Task: estimate the r²SCAN with HSE06 band edges result for the O vacancy in Y3AlO6 in Cmc2_1 (8b (0.16, 0.02, 0.27)).
Answer: zero-phonon line for hole capture in charge state +1 3.36 eV, average phonon energy for hole capture in charge state +1 48 meV and photoluminescence peak energy for radiative recombination of a valence-band hole with the defect in charge state +1 2.23 eV

Task: estimate the r²SCAN+rVV10 with HSE06 band edges result for a Co atom occupying a Mg lattice site in Ba2MgAs2 in Cmc2_1.
Answer: zero-phonon line for hole capture in charge state -1 0.93 eV, Franck–Condon shift for hole capture at charge -1 0.26 eV, average phonon energy for hole capture in charge state -1 17 meV, Huang–Rhys factor S (lower bound, hole capture, q = -1) 15.7, ΔE_b (classical, nonradiative hole capture, q = -1) 0.41 eV and photoluminescence peak energy for radiative recombination of a valence-band hole with the defect in charge state -1 0.66 eV

Task: estimate the r²SCAN with HSE06 band edges result for interstitial F in BaTaF7 in Pa-3.
Answer: zero-phonon line (ZPL) for electron capture at q = 0 5.53 eV, lattice relaxation energy for electron capture by the 0 charge state 2.44 eV, average phonon energy ⟨ħω⟩ for electron trapping at a defect of charge 0 48 meV, classical activation energy for non-radiative electron capture by a centre of charge 0 0.98 eV, E_em (radiative e⁻ capture, initial charge 0) 3.09 eV and photoluminescence linewidth at room temperature for recombination of a conduction-band electron with the defect in charge state 0 0.94 eV

Q: What does r²SCAN with HSE06 band edges give for the Ge vacancy in Cu2CdGeSe3S in Cm?
A: The zero-phonon line (ZPL) for electron capture at q = +2 is 0.57 eV, the lattice relaxation energy for electron capture by the +2 charge state is 0.21 eV, the average phonon energy ⟨ħω⟩ for electron trapping at a defect of charge +2 is 18 meV, the Huang–Rhys factor (lower bound) for electron capture in the +2 charge state is 11.4, the classical activation energy for non-radiative electron capture by a centre of charge +2 is 0.16 eV and the E_em (radiative e⁻ capture, initial charge +2) is 0.36 eV.

Q: What does r²SCAN+rVV10 with HSE06 band edges give for the O vacancy in Au(SeO3)Cl in P-1 (Wyckoff site 2i, x = 0.34, y = 0.65, z = 0.05) (remark: further charges may be stable)?
A: The zero-phonon line (ZPL) for electron capture at q = +1 is 2.11 eV, the lattice relaxation energy for electron capture by the +1 charge state is 0.30 eV, the average phonon energy ⟨ħω⟩ for electron trapping at a defect of charge +1 is 53 meV, the classical activation energy for non-radiative electron capture by a centre of charge +1 is 2.74 eV, the E_em (radiative e⁻ capture, initial charge +1) is 1.81 eV and the photoluminescence linewidth at room temperature for recombination of a conduction-band electron with the defect in charge state +1 is 0.34 eV.

Q: What does r²SCAN+rVV10 with HSE06 band edges give for Si on Zn's site in stannite Cu2ZnSiTe4 in I-42m?
A: The zero-phonon line (ZPL) for electron capture at q = +1 is 0.63 eV and the lattice relaxation energy for electron capture by the +1 charge state is 0.36 eV.

Task: estimate the r²SCAN with HSE06 band edges result for B on the Se site in CuBSe2 in Pna2_1 (site 4a: 0.11 0.14 0.61) (remark: further charges may be stable).
Answer: zero-phonon line for hole capture in charge state -3 1.78 eV, Franck–Condon shift for hole capture at charge -3 0.20 eV, average phonon energy for hole capture in charge state -3 41 meV, ΔE_b (classical, nonradiative hole capture, q = -3) 3.03 eV, photoluminescence peak energy for radiative recombination of a valence-band hole with the defect in charge state -3 1.57 eV and emission FWHM at room temperature for hole capture in charge state -3 0.27 eV

Q: What does hybrid DFT (HSE06) give for a Cr interstitial in 4H-silicon carbide in P6_3mc?
A: The zero-phonon line (ZPL) for electron capture at q = +2 is 1.99 eV, the lattice relaxation energy for electron capture by the +2 charge state is 0.35 eV, the average phonon energy ⟨ħω⟩ for electron trapping at a defect of charge +2 is 96 meV, the Huang–Rhys factor (lower bound) for electron capture in the +2 charge state is 3.6, the classical activation energy for non-radiative electron capture by a centre of charge +2 is 1.94 eV and the E_em (radiative e⁻ capture, initial charge +2) is 1.64 eV.